Computed values

Sc-Ta-Os compound ScTaOs2 (Fm-3m) by r²SCAN => B0 249 GPa